| Compound | Symmetry | Method | Remark | Result |
|---|---|---|---|---|
| tetragonal copper gallium oxide (CuGaO2) | No. 107 | PBE+D3(BJ) | - | unit cell volume 104.2 Å³; number of formula units Z 2 |
| rhombohedral Pb3Sn2Se4Te | No. 160 | DFT-PBEsol | - | cell volume V (hexagonal axes, Z = 3) 854.3 Å³; volume per atom 28.48 Å³ |
| orthorhombic yttrium carbide (YC) | No. 63 | DFT-PBEsol | - | volume of the conventional unit cell (8 atoms) 125.0 Å³ |
| Ca6Tl2O | Fm-3m | HISS | - | unit-cell volume 998.2 Å³; number of atoms in the cell 36 |
| vacancy-ordered double perovskite Cs2ZrBr6 | No. 225 | DFT-PBEsol | - | conventional cell volume (36 atoms) 1258 Å³ |
| beta-Sn | - | HISS | - | volume of the unit cell (4 atoms) 108.0 Å³ |
| triclinic LiZnHB2O5 | No. 1 | DFT-HSE06 | - | volume of the unit cell 95.50 Å³; number of atoms in the cell 10 |
| Ti2ZnN MAX phase | - | DFT-PBE | - | cell volume (Z = 2) 105.9 Å³; volume per atom 13.24 Å³ |
| tetragonal calcium nickel germanide (CaNi2Ge2) | No. 139 | DFT (LDA) | - | volume of the conventional unit cell (10 atoms) 155.2 Å³ |
| rhombohedral Pd5Sn intermetallic | No. 155 | rev-vdW-DF2 | - | unit-cell volume (hexagonal axes, 18 atoms) 290.0 Å³ |
| tetragonal Ga2Al4P3Sb3 | No. 115 | DFT-r2SCAN | - | conventional cell volume (12 atoms) 294.8 Å³ |
| tetragonal MgZnFe2Pd12 intermetallic | No. 139 | DFT-PBEsol | - | unit-cell volume 455.4 Å³; number of formula units Z 2 |
| orthorhombic niobium rhenium boride (NbReB) | No. 69 | MACE-MPA-0 (machine-learned potential) | - | unit cell volume (Z = 8) 298.0 Å³; volume per atom 12.42 Å³ |
| rock-salt VC | - | AM05 | - | unit cell volume 70.06 Å³; number of atoms in the cell 8 |
| W3Hf2Si10 | C2/m | DFT-r2SCAN | - | cell volume V (30 atoms) 432.0 Å³ |
| monoclinic Co10CuNi intermetallic | No. 8 | DFT-PBEsol | doubtful: it relaxed to a cell whose proportions differ from the given one's by over 8% | unit cell volume (Z = 2) 249.6 Å³ |
| tetragonal GeSc2Se2Te2 | No. 119 | WC | - | unit cell volume 351.5 Å³; number of atoms in the cell 14; volume per atom 25.11 Å³ |
| tetragonal copper gold tin selenide (Cu2AuSnSe4) | No. 121 | DFT-r2SCAN | - | volume of the unit cell (Z = 2) 379.2 Å³ |
| orthorhombic Cs2GeF2Br2Cl2 | No. 69 | DFT-PBEsol | - | cell volume V 1066 Å³; number of formula units Z 4 |
| orthorhombic FeHPO3 | No. 62 | DFT-HSE06 | - | cell volume 239.5 Å³; number of formula units Z 4 |
| cubic Sc2CuAg intermetallic | No. 225 | AM05 | - | cell volume 290.1 Å³; number of atoms in the cell 16 |
| tetragonal InGe2NbO8 | No. 119 | DFT-r2SCAN | - | volume of the conventional unit cell 274.3 Å³; number of atoms in the cell 24 |
| trigonal magnesium manganese bromide (MgMnBr6) | No. 149 | WC | - | unit cell volume 198.8 Å³; number of atoms in the cell 8 |
| triclinic Si2I2Br3 | No. 2 | r²SCAN+D4 | - | cell volume V 530.5 Å³; number of formula units Z 2 |
| rhombohedral Ga3AlNSb3 | No. 160 | DFT-r2SCAN | - | volume of the conventional unit cell (hexagonal axes) 587.6 Å³; number of atoms in the cell 24 |
| orthorhombic hafnium niobium oxide (HfNbO4) | No. 31 | PET-OMat-S (machine-learned potential) | - | unit cell volume (12 atoms) 150.8 Å³ |
| tetragonal strontium germanide (SrGe2) | No. 141 | DFT-r2SCAN | - | volume of the unit cell (12 atoms) 305.2 Å³ |
| rhombohedral In | No. 166 | PBE+D3(BJ) | - | volume of the unit cell (hexagonal axes, 3 atoms) 79.47 Å³; volume per atom 26.49 Å³ |
| monoclinic Cu5Sn intermetallic | No. 5 | MACE-MPA-0 (machine-learned potential) | - | volume of the conventional unit cell 163.2 Å³; number of formula units Z 2; volume per atom 13.60 Å³ |
| orthorhombic barium zinc oxide (BaZnO2) | No. 33 | DFT-HSE06 | - | unit-cell volume (Z = 4) 275.2 Å³; volume per atom 17.20 Å³ |
| monoclinic BaTiAs2O8 | No. 12 | r²SCAN+D3(BJ)-ATM | - | volume of the unit cell (24 atoms) 350.3 Å³; volume per atom 14.60 Å³ |
| monoclinic Cu3Co2Pt4 intermetallic | No. 12 | MACE-MPA-0 (machine-learned potential) | - | unit cell volume 243.7 Å³; number of formula units Z 2 |